Computed values

At the r2SCAN level, Rh2InAl (space group P4/mmm) shows a conventional cell volume of 59.40 Å³ and a number of formula units Z of 1.
At the revTPSS level, sodium indate (space group R-3m) shows a cell volume V (hexagonal axes, Z = 3) of 150.8 Å³.
At the r²SCAN+SOC level, Au4LaCa (space group Imm2) shows a volume of the unit cell (12 atoms) of 275.8 Å³ and a volume per atom of 22.99 Å³.
At the r²SCAN+SOC level, InLa3Mg2 (space group P4/mmm) shows a cell volume V (6 atoms) of 188.5 Å³.
At the PBEsol+D3(BJ) level, AuKTe (space group P63/mmc) shows a unit cell volume (6 atoms) of 169.3 Å³ and a volume per atom of 28.22 Å³.
According to r2SCAN, Na2Cd2TeO6 (space group C2/m) has a unit-cell volume of 300.7 Å³, a number of formula units Z of 2 and a volume per atom of 13.67 Å³.
According to PBE, Si2C3 (space group I-4m2) has a volume of the unit cell of 190.9 Å³ and a number of atoms in the cell of 20.
At the r2SCAN level, CuAu-I AlGaAs2 shows a conventional cell volume of 91.26 Å³, a number of formula units Z of 1 and a volume per atom of 22.82 Å³.
According to LDA, stannic oxide (space group P6222) has a unit-cell volume of 195.8 Å³ and a number of formula units Z of 3.
At the r2SCAN level, TaYN2O (space group Ima2) shows a unit cell volume (Z = 4) of 248.5 Å³ and a volume per atom of 12.43 Å³.
According to PET-OMAD-S (machine-learned potential), Sn3CGe2 (space group I-4m2) has a volume of the unit cell of 285.1 Å³, a number of atoms in the cell of 12 and a volume per atom of 23.76 Å³.
At the PET-MAD-S 1.6 (machine-learned potential) level, Al4GaIr5 (space group P4/mmm) shows a cell volume V of 135.5 Å³ and a number of formula units Z of 1.
According to r²SCAN+D3, Hf3Ge2 (space group P4/mbm) has a unit cell volume of 185.0 Å³, a number of formula units Z of 2 and a volume per atom of 18.50 Å³.
According to r²SCAN+rVV10, PbRbAt3 (space group R3c) has a unit-cell volume (hexagonal axes, Z = 6) of 1500 Å³.
According to PBE, Ta2Ni2Ga (space group P4/mbm) has a cell volume V (Z = 2) of 146.3 Å³.
According to r2SCAN, AlIn3As2Sb2 (space group P3m1) has a unit-cell volume of 242.3 Å³, a number of atoms in the cell of 8 and a volume per atom of 30.28 Å³.
According to PET-OMAD-S (machine-learned potential), ScYCS (space group P-6m2) has a unit cell volume of 133.7 Å³ and a number of formula units Z of 2.
According to r²SCAN+D3(BJ), NbNaOCl4 (space group C2) has a unit cell volume (14 atoms) of 318.9 Å³.
According to HSE06, Mo5Ta3 (space group C2) has a unit-cell volume of 260.0 Å³ and a number of formula units Z of 2.
According to HSE06, Na2RbCsSe2 (space group P4mm) has a unit-cell volume of 196.0 Å³, a number of formula units Z of 1 and a volume per atom of 32.66 Å³.
At the r2SCAN level, Sn8Pb2SeSTe8 (space group Cmmm) shows a cell volume V (40 atoms) of 1264 Å³.
According to HSE06, AgK2SbS3 (space group Cm) has a volume of the conventional unit cell (14 atoms) of 421.8 Å³ and a volume per atom of 30.13 Å³.
According to r2SCAN, AmAl2S4 (space group Cccm) has a cell volume of 639.5 Å³ and a number of atoms in the cell of 28.
At the PBEsol level, Th4C3 (space group Pm-3m) shows a cell volume (Z = 1) of 144.4 Å³.
At the PBEsol level, CdPbTe2 (space group C2/m) shows a unit cell volume (16 atoms) of 480.9 Å³.
According to r²SCAN0, RbKTl2Cl4 (space group P2/m) has a unit-cell volume (8 atoms) of 268.2 Å³ and a volume per atom of 33.52 Å³.
According to HSE06, PbSnHf4As6 (space group I-42m) has a conventional cell volume of 488.3 Å³ and a number of formula units Z of 2.
According to r²SCAN+D4, ZnO (space group Pbca) has a conventional cell volume (16 atoms) of 196.0 Å³ and a volume per atom of 12.25 Å³.
According to LDA, L12 Pt3Er has a unit cell volume of 64.28 Å³ and a number of atoms in the cell of 4.
At the r2SCAN level, Nb2PdTlO8 (space group P-1) shows a cell volume (12 atoms) of 148.8 Å³.
According to LDA, W5Ta (space group Cmmm) has a unit cell volume (Z = 2) of 187.9 Å³ and a volume per atom of 15.66 Å³.
According to r2SCAN, RuBiO3 (space group R3m) has a conventional cell volume (hexagonal axes, Z = 3) of 197.1 Å³.